BaCuO2 (Cmcm, No. 63) by MACE-MPA-0 (machine-learned potential) => lowest optical phonon frequency at Γ (imaginary shown as negative) 72.29 cm-1
CdHg5S2Se4 (P1), +1% biaxial strain in the (001) plane by Stillinger-Weber (force field) => lowest optical phonon frequency at Γ (imaginary shown as negative) 51.27 cm-1
SrAg5 (P6/mmm, No. 191), cell parameters taken from SrMg5 by LDA => lowest optical phonon frequency at Γ (imaginary shown as negative) 37.51 cm-1
CdZnSe2 (Pmc2_1, No. 26) by PBEsol => lowest optical phonon frequency at Γ (imaginary shown as negative) 35.72 cm-1, Tr(κL)/3 at 300 K 5.824 W/m·K, average lattice thermal conductivity of the isotopically pure crystal at 300 K 5.936 W/m·K